Simulation summary

Ge3Si13 [P1, triclinic] | DFT-r2SCAN | refractive indices for light polarised (at θ = 77° from z and φ = 165° from x): 3.494 | refractive indices for light polarised (at θ = 39° from z and φ = 58° from x): 3.494 | refractive indices for light polarised (at θ = 54° from z and φ = −96° from x): 3.495
ScInSeS [R3m] | DFT-r2SCAN | refractive indices for light polarised (across c): 3.137 | refractive indices for light polarised (along c): 3.232
BaAl2O4 [P212121] | DFT-r2SCAN | refractive indices for light polarised (along a): 1.687 | refractive indices for light polarised (along b): 1.692 | refractive indices for light polarised (along c): 1.691 [experiment: BaAl2O4 (P63): refractive index = 1.683 (at 589 nm)]
zinc monosulfide (ZnS) [P3m1, trigonal] | DFT-r2SCAN | refractive indices for light polarised (across c): 2.326 | refractive indices for light polarised (along c): 2.332 [experiment: ZnS (hexagonal, P63mc): refractive index = 2.36 (at 633 nm, along c); ZnS (wurtzite, P63mc): refractive index = 2.25 (at 5000 nm, in the basal plane)]